r²SCAN predicts that Y₂RuPt (space group P4/mmm) has a mean Bader basin volume V_Bader of Y of 14.3 Å^3, a mean Bader basin volume V_Bader of Ru of 25.4 Å^3 and a mean Bader basin volume V_Bader of Pt of 27.1 Å^3.
r²SCAN+rVV10 gives Y₃Se (space group P-6m2) a mean Bader basin volume V_Bader of Y of 28.4 Å^3 and a mean Bader basin volume V_Bader of Se of 30.0 Å^3.